Computed values

When Nb2Pd [Fmmm] is calculated with r²SCAN, the net magnetization is 0.00 μB per atom.
We ran LDA on full-Heusler ZrNi2Sn and found that its mean density of states in a window of roughly ±0.2 eV centred on E_F is 0.552 states/eV per atom and its ⟨v_F⟩ is 3.874 10⁵ m/s.